Simulation summary

the amorphous Tb<sub>0.6</sub>Si<sub>0.4</sub>O<sub>1.7</sub>/4H-SiC heterojunction was studied in r²SCAN with hybrid band edges (remark: a learned potential made the glass; 4f levels left out), where its valence-band offset ΔE<sub>v</sub> (barrier for holes) equals 2.455 eV.